Calculated properties

r2SCAN+rVV10 gives a-In0.95Al0.05Ox (remark: a learned potential made the glass) an average Al Born effective charge Z* of 2.84 e, an average In Born effective charge Z* of 3.25 e and an average O Born effective charge Z* of -2.15 e.
DFT (r2SCAN) gives cubic TaMgSr2O6 (Fm-3m) an electric field gradient Vzz at Sr of 0.00 ×10²¹ V/m², an electric field gradient Vzz at Mg of 0.00 ×10²¹ V/m², an electric field gradient Vzz at Ta of 0.00 ×10²¹ V/m², an electric field gradient Vzz at O of -3.35 ×10²¹ V/m², an O-site field-gradient asymmetry parameter of 0.00 and an O quadrupolar coupling magnitude of 2.07 MHz.
DFT (r2SCAN) predicts that Mn5CuAl6 (Cmmm) has a G-modulus of 75.3 GPa, an E-modulus of 181 GPa, a Poisson's ratio σ of 0.20, a mass density of 5.03 g/cm^3, a K of 101 GPa and a universal anisotropy index A^U of 1.5.
r2SCAN+rVV10 gives triclinic C7H5N3O2 (P-1) an effective mass of electrons at an angle of 7° to [111] of 1.4 m_0, an effective mass of conduction electrons along a direction inclined 17° to the reciprocal lattice vector a* of 3.0 m_0 and an effective mass of electrons at an angle of 32° to [11−1] of 4.8 m_0.
DFT (r2SCAN) gives a self-trapped hole in Ga3Al2P3S3 (Pmm2) an energy gain of the trapped state over the delocalized state of 0.14 eV, a level position above the VBM of 0.73 eV, a lattice distortion energy of 0.59 eV and a hopping energy barrier E_hop of 0.03 eV.
vdW-DF-cx gives BiInSeS2 (P21/m) a total magnetic moment per atom of 0.00 μB per atom.
r2SCAN+rVV10 shifted to the HSE06 gap predicts that C3H12BN (R3m) has a n⊥c (λ = 589 nm) of 1.56 and a n (E ∥ c, λ = 589 nm) of 1.55.
r2SCAN+rVV10 gives amorphous Si40Al31Hf29 oxynitride with 50% N (remark: a learned potential made the glass) an optical dielectric constant of 4.06 and an ε_static of 10.9.